DFT results

Task: estimate the r2SCAN+rVV10 result for the I4̄2d silica(001)/Im3̄m niobium(100) interface (remark: this method missed its lab check).
Answer: out-of-plane high-frequency dielectric constant of the film 2.21